According to r²SCAN+rVV10 with independent particles and HSE06's gap, triclinic Ge4 S3 Te1 in No. 2 (gap: HSE06, wavelength: 589, thickness: 500) has a spread of the onset of absorption between polarisations of 0.15 eV, an absorption coefficient at 589 nm of 18.69 per μm, a limiting solar efficiency of a film 500 nm thick of 28.7 % and an electronic permittivity by independent particles of 12.89. According to r²SCAN+rVV10 with independent particles and G0W0's gap, trigonal Mg1 Te5 Zn4 in No. 156 has a spread of the onset of absorption between polarisations of 0.13 eV, an electronic permittivity by independent particles of 6.53, a limiting solar efficiency of a film 30 nm thick of 1.6 % and an absorption coefficient at 589 nm of 0.00 per μm. According to r²SCAN with independent particles and HSE06's gap, Sr3(BO3)P in P63/mmc (gap: HSE06, wavelength: 589, thickness: 500) has a spread of the onset of absorption between polarisations of 0.05 eV, an absorption coefficient at 589 nm of 0.00 per μm, a limiting solar efficiency of a film 500 nm thick of 1.7 %, an electronic permittivity by independent particles of 4.43 and a Abbe number of 10.2.